DFT results

PBE activation and segregation energies in a Korhonen-type stress, solute and void model gives Cu(0.3% Sb) with Σ5(310) grain boundaries and 40 nm grain size a log10 lifetime (h) of 1.71.

PBE with saddles predicts that 2-nm TiN containing P-doped Σ5(210) grain boundaries has a log10 lifetime (h) of 6.79 and a GB energy of -0.706 J m-2.